First-principles data

[HSE] Ca₆Cu₂AuBi₃ (Immm, #71): volume of the conventional unit cell = 655.2 Å³, number of formula units Z = 2
[PET-OMAD-S (machine-learned potential)] InScAl2Sb4 (Pmm2): volume of the conventional unit cell = 254.6 Å³, number of formula units Z = 1
[HSE] ZrVO₄ (Pc, #7): volume of the conventional unit cell (Z = 2) = 127.6 Å³
[r²SCAN] Ag₅Nb₈O₂₄ (P222, #16): volume of the conventional unit cell (37 atoms) = 464.7 Å³
[SCAN] YRh2PtB (P4/mmm): volume of the conventional unit cell = 73.62 Å³, number of formula units Z = 1
[r2SCAN+rVV10] wurtzite-derived Zn₂PN₃: volume of the conventional unit cell (24 atoms) = 248.9 Å³
[r2SCAN+rVV10] CsBiCdCl₆ (P312, #149): volume of the conventional unit cell (9 atoms) = 316.1 Å³
[r2SCAN+rVV10] CeCuAs₂ (P4/nmm, #129): volume of the conventional unit cell (Z = 2) = 155.3 Å³, volume per atom = 19.41 Å³
[PET-OMat-S (machine-learned potential)] TaIr (P4/nmm, #129): volume of the conventional unit cell (4 atoms) = 67.02 Å³
[GGA-PBEsol] spinel MnIn₂O₄: volume of the conventional unit cell (56 atoms) = 732.2 Å³, volume per atom = 13.08 Å³
[r²SCAN] SrPd₂AsBi (I4mm, #107): volume of the conventional unit cell = 230.4 Å³, number of atoms in the cell = 10, volume per atom = 23.04 Å³
[GGA-PBEsol] Sc₆NiPd₂Zn₃ (Cmmm, #65): volume of the conventional unit cell = 416.1 Å³, number of formula units Z = 2
[r²SCAN] PdNi₆Cu₃Sn₂ (P3̄m1, #164): volume of the conventional unit cell (Z = 1) = 151.5 Å³
[HSE] In₃O₄ (Fd3̄m, #227): volume of the conventional unit cell = 791.3 Å³, number of formula units Z = 8
[r²SCAN] Bi15V16AsO64 (I-4m2): volume of the conventional unit cell = 2721 Å³, number of formula units Z = 2
[rev-vdW-DF2] WHf3Se2Te6 (P3m1): volume of the conventional unit cell (12 atoms) = 328.7 Å³, volume per atom = 27.39 Å³